DFT results

We ran r2SCAN meta-GGA on AlBC (P-6m2) and found that its formation energy is 0.0 eV per atom. We ran r2SCAN with HSE06 band edges on Li in an interstitial position (Li_i) in 4H-SiC and found that its donor level (0/+) below E_c is 0.05 eV. We ran the study of doping limits (r2SCAN+rVV10, against HSE06's band edges) on ordered Mg0.25Zn0.75Se (I-42m) and found that its CBM energy minus n-type Fermi-level pinning energy is -0.01 eV and its p-type doping limit above the VBM is -0.22 eV. When CmAsO3 (P2_1/m) is calculated with r2SCAN meta-GGA, the main component V_zz of the EFG tensor at As is -26.9 ×10²¹ V/m², the As-site field-gradient asymmetry parameter is 0.12, the As quadrupolar coupling magnitude is 202 MHz and the maximum arsenic nuclear quadrupole resonance (NQR) frequency is 101 MHz. We ran rev-vdW-DF2 on C3S2 (Cmce) (+4.5% [100]/[010] shear strain) and found that its computed minimum direct band gap is 1.782 eV. We ran r2SCAN meta-GGA on Sr4IrO6 (R-3c) and found that its main component V_zz of the EFG tensor at O is 9.77 ×10²¹ V/m², its O-site field-gradient asymmetry parameter is 0.14, its O quadrupolar coupling magnitude is 6.05 MHz and its maximum oxygen nuclear quadrupole resonance (NQR) frequency is 1.81 MHz. We ran PBE0+SOC on RbIn4I5 (I4/m) (+1.5% biaxial strain parallel to (001)) (remark: without LO-TO splitting) and found that its ω_max(Γ) is 100 cm^-1. We ran r2SCAN meta-GGA on amorphous (In2O3)0.449(ZnO)0.42(GeO2)0.13 (remark: a learned potential made the glass) and found that its dielectric constant κ (static) is 14.165.